With r²SCAN+SOC, we obtain for electrons in the conduction band of Sb<sub>2</sub>AsS<sub>2</sub> in C2/m, no. 12 (remark: The undoped crystal's own electrons and holes change the coefficient by 10 μV/K or more up to 10¹⁸ per cm³ at 600 K and up to 10¹⁹ at 900 K, and the second set's often at heavier doping and lower temperature too. Those values hang on the gap, and on giving electrons and holes the same relaxation time. r2SCAN usually makes a gap too narrow. HSE06 gives these bands a gap of 0.59 eV) a Seebeck coefficient α for a doping density of 1e+18/cm³ at 900 K of -132 μV K⁻¹, a Seebeck coefficient α for a doping density of 1e+19/cm³ at 900 K of -269 μV K⁻¹, a Seebeck coefficient α for a doping density of 1e+20/cm³ at 900 K of -186 μV K⁻¹ and a Seebeck coefficient α for a doping density of 1e+21/cm³ at 900 K of -93 μV K⁻¹.
With r²SCAN+SOC, we obtain for electrons in CsCuS4 in P212121 a Seebeck coefficient α for a doping density of 1e+18/cm³ at 900 K of -802 μV K⁻¹, a Seebeck coefficient α for a doping density of 1e+19/cm³ at 900 K of -603 μV K⁻¹, a Seebeck coefficient α for a doping density of 1e+20/cm³ at 900 K of -404 μV K⁻¹ and a Seebeck coefficient α for a doping density of 1e+21/cm³ at 900 K of -202 μV K⁻¹.
Calculations on p-type conduction in MgZrN<sub>2</sub> in R-3m, no. 166 with HSE06+SOC yield a Seebeck coefficient α for a doping density of 1e+18/cm³ at 900 K of 762 μV K⁻¹, a Seebeck coefficient α for a doping density of 1e+19/cm³ at 900 K of 564 μV K⁻¹, a Seebeck coefficient α for a doping density of 1e+20/cm³ at 900 K of 367 μV K⁻¹ and a Seebeck coefficient α for a doping density of 1e+21/cm³ at 900 K of 179 μV K⁻¹.
With r²SCAN+SOC, we obtain for electrons in the conduction band of Li<sub>2</sub>MgPb in Fm-3m, no. 225 (remark: The undoped crystal's own electrons and holes change the coefficient by 10 μV/K or more up to 10²¹ per cm³ at 300 K, up to 10²¹ at 600 K and up to 10²¹ at 900 K, and the second set's often at heavier doping and lower temperature too. Those values, of which some even have their sign reversed, hang on the overlap, and on giving electrons and holes the same relaxation time. r2SCAN can close a real gap. HSE06 gives these bands no gap) a Seebeck coefficient α for a doping density of 1e+18/cm³ at 900 K of 4 μV K⁻¹, a Seebeck coefficient α for a doping density of 1e+19/cm³ at 900 K of 4 μV K⁻¹, a Seebeck coefficient α for a doping density of 1e+20/cm³ at 900 K of 3 μV K⁻¹ and a Seebeck coefficient α for a doping density of 1e+21/cm³ at 900 K of 2 μV K⁻¹.
With r²SCAN+SOC, we obtain for electrons in the conduction band of Lu<sub>3</sub>NbO<sub>7</sub> in P-1, no. 2 a Seebeck coefficient α for a doping density of 1e+18/cm³ at 900 K of -772 μV K⁻¹, a Seebeck coefficient α for a doping density of 1e+19/cm³ at 900 K of -573 μV K⁻¹, a Seebeck coefficient α for a doping density of 1e+20/cm³ at 900 K of -376 μV K⁻¹ and a Seebeck coefficient α for a doping density of 1e+21/cm³ at 900 K of -183 μV K⁻¹.
With r²SCAN+SOC, we obtain for electrons in the conduction band of Bi<sub>3</sub>InTe<sub>6</sub> in R3m, no. 160 (remark: The undoped crystal's own electrons and holes change the coefficient by 10 μV/K or more up to 10¹⁹ per cm³ at 300 K, up to 10¹⁹ at 600 K and up to 10²⁰ at 900 K, and the second set's often at heavier doping and lower temperature too. Those values hang on the gap, and on giving electrons and holes the same relaxation time. r2SCAN usually makes a gap too narrow. HSE06 gives these bands a gap of 0.03 eV) a Seebeck coefficient α for a doping density of 1e+19/cm³ at 900 K of -99 μV K⁻¹ and a Seebeck coefficient α for a doping density of 1e+20/cm³ at 900 K of -146 μV K⁻¹.
With r²SCAN+SOC, we obtain for electrons in LiH2PO2 in C2/m a Seebeck coefficient α for a doping density of 1e+18/cm³ at 900 K of -731 μV K⁻¹, a Seebeck coefficient α for a doping density of 1e+19/cm³ at 900 K of -533 μV K⁻¹, a Seebeck coefficient α for a doping density of 1e+20/cm³ at 900 K of -336 μV K⁻¹ and a Seebeck coefficient α for a doping density of 1e+21/cm³ at 900 K of -154 μV K⁻¹.
Calculations on electrons in the conduction band of TiPdGe in Pnma, no. 62 with HSE06+SOC yield a Seebeck coefficient α for a doping density of 1e+18/cm³ at 900 K of 12 μV K⁻¹, a Seebeck coefficient α for a doping density of 1e+19/cm³ at 900 K of 11 μV K⁻¹, a Seebeck coefficient α for a doping density of 1e+20/cm³ at 900 K of -2 μV K⁻¹ and a Seebeck coefficient α for a doping density of 1e+21/cm³ at 900 K of -61 μV K⁻¹.
Calculations on electrons in Ba2CaUO6 in P21/c with HSE06+SOC (remark: The electrons are so heavy that they may hop rather than move in bands, which the calculation assumes) yield a Seebeck coefficient α for a doping density of 1e+18/cm³ at 900 K of -815 μV K⁻¹, a Seebeck coefficient α for a doping density of 1e+19/cm³ at 900 K of -618 μV K⁻¹, a Seebeck coefficient α for a doping density of 1e+20/cm³ at 900 K of -420 μV K⁻¹ and a Seebeck coefficient α for a doping density of 1e+21/cm³ at 900 K of -215 μV K⁻¹.
Calculations on holes in Sr3SeS2 in P-3m1 with r²SCAN+SOC yield a Seebeck coefficient α for a doping density of 1e+18/cm³ at 900 K of 686 μV K⁻¹, a Seebeck coefficient α for a doping density of 1e+19/cm³ at 900 K of 488 μV K⁻¹, a Seebeck coefficient α for a doping density of 1e+20/cm³ at 900 K of 296 μV K⁻¹ and a Seebeck coefficient α for a doping density of 1e+21/cm³ at 900 K of 137 μV K⁻¹.
Calculations on p-type conduction in MgMoO<sub>4</sub>·H<sub>2</sub>O in P-1, no. 2 with HSE06+SOC (remark: The holes are so heavy that they may hop rather than move in bands, which the calculation assumes) yield a Seebeck coefficient α for a doping density of 1e+18/cm³ at 900 K of 877 μV K⁻¹, a Seebeck coefficient α for a doping density of 1e+19/cm³ at 900 K of 678 μV K⁻¹, a Seebeck coefficient α for a doping density of 1e+20/cm³ at 900 K of 480 μV K⁻¹ and a Seebeck coefficient α for a doping density of 1e+21/cm³ at 900 K of 281 μV K⁻¹.
Calculations on electrons in the conduction band of ZnSbF<sub>7</sub> in Imma, no. 74 with r²SCAN+SOC yield a Seebeck coefficient α for a doping density of 1e+18/cm³ at 900 K of -598 μV K⁻¹, a Seebeck coefficient α for a doping density of 1e+19/cm³ at 900 K of -400 μV K⁻¹, a Seebeck coefficient α for a doping density of 1e+20/cm³ at 900 K of -210 μV K⁻¹ and a Seebeck coefficient α for a doping density of 1e+21/cm³ at 900 K of -67 μV K⁻¹.
Calculations on electrons in KNaSO4 in P3m1 with r²SCAN+SOC yield a Seebeck coefficient α for a doping density of 1e+18/cm³ at 900 K of -560 μV K⁻¹, a Seebeck coefficient α for a doping density of 1e+19/cm³ at 900 K of -364 μV K⁻¹ and a Seebeck coefficient α for a doping density of 1e+20/cm³ at 900 K of -177 μV K⁻¹.
With r²SCAN+SOC, we obtain for p-type conduction in SrGa<sub>2</sub>B<sub>2</sub>O<sub>7</sub> in Cmcm, no. 63 (remark: The holes are so heavy that they may hop rather than move in bands, which the calculation assumes) a Seebeck coefficient α for a doping density of 1e+18/cm³ at 900 K of 857 μV K⁻¹, a Seebeck coefficient α for a doping density of 1e+19/cm³ at 900 K of 659 μV K⁻¹, a Seebeck coefficient α for a doping density of 1e+20/cm³ at 900 K of 460 μV K⁻¹ and a Seebeck coefficient α for a doping density of 1e+21/cm³ at 900 K of 262 μV K⁻¹.
With r²SCAN+SOC, we obtain for electrons in the conduction band of KTaB<sub>2</sub>O<sub>6</sub> in Pmn2<sub>1</sub>, no. 31 a Seebeck coefficient α for a doping density of 1e+18/cm³ at 900 K of -712 μV K⁻¹, a Seebeck coefficient α for a doping density of 1e+19/cm³ at 900 K of -514 μV K⁻¹, a Seebeck coefficient α for a doping density of 1e+20/cm³ at 900 K of -318 μV K⁻¹ and a Seebeck coefficient α for a doping density of 1e+21/cm³ at 900 K of -141 μV K⁻¹.
Calculations on p-type conduction in tetragonal zircon bismuth vanadate in I4<sub>1</sub>/amd, no. 141 with HSE06+SOC yield a Seebeck coefficient α for a doping density of 1e+18/cm³ at 900 K of 707 μV K⁻¹, a Seebeck coefficient α for a doping density of 1e+19/cm³ at 900 K of 509 μV K⁻¹, a Seebeck coefficient α for a doping density of 1e+20/cm³ at 900 K of 314 μV K⁻¹ and a Seebeck coefficient α for a doping density of 1e+21/cm³ at 900 K of 139 μV K⁻¹.